With HSE, we obtain for a Zr interstitial in ordered Hf0.75Zr0.25O2 (P1, triclinic) (remark: further charges may be stable) a (+/0) thermodynamic transition level above the valence band edge of 4.13 eV and a (+/0) thermodynamic transition level below the conduction band edge of 1.65 eV.
With HSE, we obtain for B on Mg's site next to interstitial H in MgO (Fm-3m) a (2+/0) thermodynamic transition level above the valence band edge of 3.32 eV and a (2+/0) thermodynamic transition level below the conduction band edge of 3.22 eV.
With HSE, we obtain for a Mo-for-As substitution in Zn2As2O7 (C2/c, monoclinic) (frac. coords [0.07, 0.48, 0.87], Wyckoff symbol 8f) (remark: further charges may be stable) a (+/-) thermodynamic transition level above the valence band edge of 3.42 eV and a (+/-) thermodynamic transition level below the conduction band edge of 0.77 eV.
With HSE, we obtain for interstitial O in BaAl2O(BO3)2 (R32) a (+/0) thermodynamic transition level above the valence band edge of 0.98 eV, a (+/0) thermodynamic transition level below the conduction band edge of 5.41 eV, a (0/-) thermodynamic transition level above the valence band edge of 3.15 eV, a (0/-) thermodynamic transition level below the conduction band edge of 3.24 eV, a (-/2-) thermodynamic transition level above the valence band edge of 3.54 eV and a (-/2-) thermodynamic transition level below the conduction band edge of 2.85 eV.